Simulation summary

## alpha-CaF2
MACE-MPA-0 (machine-learned potential) results
cell volume V (12 atoms): 169.4 Å³

## Co2Pd [P-3m1]
MACE-MPA-0 (machine-learned potential) results
cell volume V (3 atoms): 37.95 Å³